Q: What does SevenNet-l3i5 (machine-learned potential) give for Pt2Pd3 (I4/mmm) (+1.5% biaxial strain in the (110) plane) (remark: without LO-TO splitting)?
A: The top optical phonon is 165 cm⁻¹.

Q: What does PBEsol give for Pd2LiCd5 (Cmmm) (remark: without LO-TO splitting)?
A: The top optical phonon is 344 cm⁻¹.

Q: What does PBEsol give for InGa2Al2P5 (I-4m2) (remark: without LO-TO splitting)?
A: The top optical phonon is 446 cm⁻¹.

Q: What does HSE06 give for PbSi2Ge3 (P3m1) (remark: without LO-TO splitting)?
A: The top optical phonon is 394 cm⁻¹.

Q: What does r2SCAN give for Cu2ZnTiS4 (I-42m) (remark: without LO-TO splitting)?
A: The top optical phonon is 411 cm⁻¹.

Task: estimate the r2SCAN result for La3BiAs2 (Immm) (remark: without LO-TO splitting).
Answer: top optical phonon 154 cm⁻¹

Task: estimate the PBEsol result for calcium hexafluorotitanate (CaTiF6) (Fm-3m) (uniaxial strain ε = -1% along [110]) (remark: without LO-TO splitting).
Answer: top optical phonon 643 cm⁻¹

Task: estimate the PBEsol result for CaV2O4 (Fd-3m) (remark: without LO-TO splitting).
Answer: top optical phonon 628 cm⁻¹